{"compound": "Hf₀.₃₅Ti₀.₃₅Zr₀.₃O₂ glass", "method": "r2SCAN+rVV10", "remark": "a learned potential made the glass; this method failed its lab check; its conductivities tend to be low", "Allen-Feldman thermal conductivity at 300 K [W/(m K)]": 0.923, "thermal diffusivity at 300 K [mm²/s]": 0.365}
{"compound": "Si₀.₇₁P₀.₁₈Y₀.₁₁O₂.₀₃₅ glass", "method": "r2SCAN+rVV10", "remark": "a learned potential made the glass; this method failed its lab check; its conductivities tend to be low", "Allen-Feldman thermal conductivity at 300 K [W/(m K)]": 0.756, "thermal diffusivity at 300 K [mm²/s]": 0.427}
{"compound": "As₀.₁₃Sb₀.₁₇Te₀.₇ glass", "method": "r2SCAN+rVV10", "remark": "a learned potential made the glass; this method failed its lab check; its conductivities tend to be low", "Allen-Feldman thermal conductivity at 300 K [W/(m K)]": 0.143, "thermal diffusivity at 300 K [mm²/s]": 0.122}
{"compound": "amorphous Sn75Al17In8 oxide", "method": "r2SCAN+rVV10", "remark": "a learned potential made the glass; this method failed its lab check; its conductivities tend to be low", "Allen-Feldman thermal conductivity at 300 K [W/(m K)]": 0.797, "thermal diffusivity at 300 K [mm²/s]": 0.326}
{"compound": "amorphous Si62N38 at 2.305 g/cm³", "method": "r2SCAN+rVV10", "remark": "a learned potential made the glass; this method failed its lab check; its conductivities tend to be low", "Allen-Feldman thermal conductivity at 300 K [W/(m K)]": 0.817, "thermal diffusivity at 300 K [mm²/s]": 0.491}
{"compound": "SiOxNy glass (O:N = 85:15)", "method": "r2SCAN+rVV10", "remark": "a learned potential made the glass; this method failed its lab check; its conductivities tend to be low", "Allen-Feldman thermal conductivity at 300 K [W/(m K)]": 0.986, "thermal diffusivity at 300 K [mm²/s]": 0.566}
{"compound": "Hf₀.₆₅Ti₀.₃₅O₂ glass", "method": "r2SCAN+rVV10", "remark": "a learned potential made the glass; this method failed its lab check; its conductivities tend to be low", "Allen-Feldman thermal conductivity at 300 K [W/(m K)]": 0.898, "thermal diffusivity at 300 K [mm²/s]": 0.342}
{"compound": "Si₀.₆₈Zn₀.₃₂O₁.₆₈ glass", "method": "r2SCAN+rVV10", "remark": "a learned potential made the glass; this method failed its lab check; its conductivities tend to be low", "Allen-Feldman thermal conductivity at 300 K [W/(m K)]": 0.708, "thermal diffusivity at 300 K [mm²/s]": 0.374}
{"compound": "Si–C–N–H glass (58 at.% Si, 8 at.% C, 29 at.% N and 5 at.% H, density 2.353 g/cm³)", "method": "r2SCAN+rVV10", "remark": "a learned potential made the glass; this method failed its lab check; its conductivities tend to be low", "Allen-Feldman thermal conductivity at 300 K [W/(m K)]": 0.794, "thermal diffusivity at 300 K [mm²/s]": 0.455}
{"compound": "amorphous Ta55Al25La13Si7 oxide", "method": "r2SCAN+rVV10", "remark": "a learned potential made the glass; this method failed its lab check; its conductivities tend to be low", "Allen-Feldman thermal conductivity at 300 K [W/(m K)]": 0.700, "thermal diffusivity at 300 K [mm²/s]": 0.315}
{"compound": "SiZrAlOxNy glass (Si:Zr:Al = 72:21:7, O:N = 28:72)", "method": "r2SCAN+rVV10", "remark": "a learned potential made the glass; this method failed its lab check; its conductivities tend to be low", "Allen-Feldman thermal conductivity at 300 K [W/(m K)]": 1.04, "thermal diffusivity at 300 K [mm²/s]": 0.494}
{"compound": "Zr₀.₇₉Hf₀.₂₁Ox glass", "method": "r2SCAN+rVV10", "remark": "a learned potential made the glass; this method failed its lab check; its conductivities tend to be low", "Allen-Feldman thermal conductivity at 300 K [W/(m K)]": 0.980, "thermal diffusivity at 300 K [mm²/s]": 0.386}
{"compound": "Si₀.₆₄Ti₀.₂₅Al₀.₁₁O₁.₉₄₅ glass", "method": "r2SCAN+rVV10", "remark": "a learned potential made the glass; this method failed its lab check; its conductivities tend to be low", "Allen-Feldman thermal conductivity at 300 K [W/(m K)]": 0.884, "thermal diffusivity at 300 K [mm²/s]": 0.495}
{"compound": "SiCaYOxNy glass (Si:Ca:Y = 72:17:11, O:N = 41:59)", "method": "r2SCAN+rVV10", "remark": "a learned potential made the glass; this method failed its lab check; its conductivities tend to be low", "Allen-Feldman thermal conductivity at 300 K [W/(m K)]": 0.966, "thermal diffusivity at 300 K [mm²/s]": 0.473}
{"compound": "Ti₀.₄₉Hf₀.₂₈Ta₀.₂₃O₂.₁₁₅ glass", "method": "r2SCAN+rVV10", "remark": "a learned potential made the glass; this method failed its lab check; its conductivities tend to be low", "Allen-Feldman thermal conductivity at 300 K [W/(m K)]": 0.859, "thermal diffusivity at 300 K [mm²/s]": 0.344}
{"compound": "amorphous 49.5In₂O₃-33.9Ga₂O₃-16.5HfO₂ (mol%)", "method": "r2SCAN+rVV10", "remark": "a learned potential made the glass; this method failed its lab check; its conductivities tend to be low", "Allen-Feldman thermal conductivity at 300 K [W/(m K)]": 0.797, "thermal diffusivity at 300 K [mm²/s]": 0.316}
{"compound": "amorphous Sn56In44 oxide", "method": "r2SCAN+rVV10", "remark": "a learned potential made the glass; this method failed its lab check; its conductivities tend to be low", "Allen-Feldman thermal conductivity at 300 K [W/(m K)]": 0.796, "thermal diffusivity at 300 K [mm²/s]": 0.323}
{"compound": "La₀.₅₃Zr₀.₄Te₀.₀₇O₁.₇₃₅ glass", "method": "r2SCAN+rVV10", "remark": "a learned potential made the glass; this method failed its lab check; its conductivities tend to be low", "Allen-Feldman thermal conductivity at 300 K [W/(m K)]": 0.743, "thermal diffusivity at 300 K [mm²/s]": 0.340}
{"compound": "As₀.₃₃Te₀.₆₇ glass", "method": "r2SCAN+rVV10", "remark": "a learned potential made the glass; this method failed its lab check; its conductivities tend to be low", "Allen-Feldman thermal conductivity at 300 K [W/(m K)]": 0.137, "thermal diffusivity at 300 K [mm²/s]": 0.115}
{"compound": "Al₀.₅₆Hf₀.₃₄Ti₀.₁O₁.₇₂ glass", "method": "r2SCAN+rVV10", "remark": "a learned potential made the glass; this method failed its lab check; its conductivities tend to be low", "Allen-Feldman thermal conductivity at 300 K [W/(m K)]": 0.998, "thermal diffusivity at 300 K [mm²/s]": 0.392}
{"compound": "amorphous Ag17Se83", "method": "r2SCAN+rVV10", "remark": "a learned potential made the glass; this method failed its lab check; its conductivities tend to be low", "Allen-Feldman thermal conductivity at 300 K [W/(m K)]": 0.169, "thermal diffusivity at 300 K [mm²/s]": 0.112}
{"compound": "Si₀.₇Ti₀.₂₁Al₀.₀₉O₁.₉₅₅ glass", "method": "r2SCAN+rVV10", "remark": "a learned potential made the glass; this method failed its lab check; its conductivities tend to be low", "Allen-Feldman thermal conductivity at 300 K [W/(m K)]": 0.879, "thermal diffusivity at 300 K [mm²/s]": 0.496}
{"compound": "C₀.₈B₀.₁₅Si₀.₀₅ glass (density 2.049 g/cm³)", "method": "r2SCAN+rVV10", "remark": "a learned potential made the glass; this method failed its lab check; its conductivities tend to be low", "Allen-Feldman thermal conductivity at 300 K [W/(m K)]": 1.59, "thermal diffusivity at 300 K [mm²/s]": 0.928}
{"compound": "amorphous Ti62Pb38 oxide", "method": "r2SCAN+rVV10", "remark": "a learned potential made the glass; this method failed its lab check; its conductivities tend to be low", "Allen-Feldman thermal conductivity at 300 K [W/(m K)]": 0.671, "thermal diffusivity at 300 K [mm²/s]": 0.301}